Computed values

Calculations on Al2Se3 in Imm2 (at 600 K) with r²SCAN+rVV10 yield a lattice component of thermal conductivity (κ$_{l}$) of 4.6 W/m-K, an isotopically pure κ$_{ph}$ of 4.7 W/m-K, a phonon thermal conductivity for a grain size of 100 nm of 3.4 W/m-K, a thermal diffusivity of the lattice of 2.8 mm²/s, an isochoric volumetric heat capacity of 1.62 MJ/(m³ K) and a heat-capacity-weighted mean anharmonic linewidth relative to frequency (%) of 2.0. With DD-RSH-CAM, we obtain for a Vac$_{\mathrm{O}}$ center in orthorhombic Cu1 Mg1 O4 V1 in Cmcm (on the 8g position, fractional coordinates 0.25, 0.02, 0.25) (remark: further charges may be stable) a double donor level (+2/+1) above E$_{v}$ of 1.65 eV, a double donor level (+2/+1) below E$_{c}$ of 2.43 eV, a donor level (+1/0) above E$_{v}$ of 2.46 eV and a donor level (+1/0) below E$_{c}$ of 1.62 eV. With OFR2, we obtain for cubic Al4 Sr1 Y1 in F$\bar{4}$3m a V/N of 21.2 Å³/atom. Calculations on monoclinic B1 F1 K1 O4 P1 in Cc with r²SCAN yield a shortest B–F distance of 1.42 Å, a shortest B–O distance of 1.45 Å, a shortest P–O distance of 1.48 Å and a shortest K–F distance of 2.68 Å. Calculations on n-type carriers in trigonal Cd3 S1 Te2 in P3m1 with r²SCAN+SOC (remark: The undoped crystal's own electrons and holes change the coefficient by 10 μV/K or more up to 10¹⁸ per cm³ at 600 K and up to 10¹⁹ at 900 K, and the second set's often at heavier doping and lower temperature too. Those values hang on the gap, and on giving electrons and holes the same relaxation time. r2SCAN usually makes a gap too narrow. HSE06 gives these bands a gap of 0.70 eV) yield a Seebeck coefficient at 600 K and a carrier concentration of 1e+18 cm⁻³ of -274 μV/K, a Seebeck coefficient at 600 K and a carrier concentration of 1e+19 cm⁻³ of -143 μV/K and a Seebeck coefficient at 600 K and a carrier concentration of 1e+20 cm⁻³ of -52 μV/K. With HSE06, we obtain for tetragonal La1 Mn1 O6 Sr1 W1 in I$\bar{4}$ a calculated energy gap of 1.40 eV. Calculations on hexagonal As1 Cr1 in P6$_{3}$/mmc with PBEsol yield a current-weighted MFP at 300 K of 7.1 nm and a current spin polarisation magnitude abs(P) of 0.0 %. With r²SCAN+U+rVV10, we obtain for orthorhombic Cl1 Mn2 N1 in Pna2$_{1}$ a formation energy per atom of -0.77 eV/atom. Calculations on a Rh$_{\mathrm{Mg}}$ center in chalcopyrite MgGeP$_{2}$ (with 25% rhodium) with HSE06 yield a calculated largest spacing between adjacent energy levels near the Fermi level of 0.293 eV and a calculated HOMO-LUMO energy gap ΔE$_{HL}$ of 0.000 eV. Experiment gives undoped MgGeP2 (sphalerite, F-43m) a band gap of 2.0 eV. With Boltzmann equation in r²SCAN+rVV10, with Bi's mass set to 121.8, we obtain for tetragonal Al1 Bi3 In2 in I$\bar{4}$m2 (temperature: 300, mass of: Bi, mass: 121.8) a r²SCAN BTE mode-averaged phonon linewidth normalized by frequency at 300 K with mass substitution on one element of 1.25 %, a relative coherence contribution to the lattice thermal conductivity at 300 K (BTE, r2SCAN, one element's mass changed) of 1.30 %, a 4-phonon to total scattering rate ratio τ$_{4ph}$⁻¹/τ$_{tot}$⁻¹ for heat-carrying modes with one element's mass rescaled (phonon BTE, r2SCAN, 300 K) of 34.4 % and a phonon MFP at 50% κ$_{L}$ accumulation at 300 K from the r2SCAN BTE with the atomic mass of one element modified of 84.5 nm. With r²SCAN, we obtain for cubic Ni1 Ti2 in Fd$\bar{3}$m a ratio of absorption cross-section to particle volume for a small sphere suspended in water at wavelengths of 400 to 700 nm of 9.3 μm²/μm³ and a ratio of absorption cross-section to particle volume for a small sphere suspended in water at wavelengths of 700 to 1350 nm of 4.2 μm²/μm³. With HSE06, we obtain for RbLuPo2 in R-3m a calculated smallest direct gap of 2.04 eV, a calculated band gap including spin-orbit coupling of 0.86 eV and a calculated minimum direct band gap with spin-orbit coupling of 1.13 eV.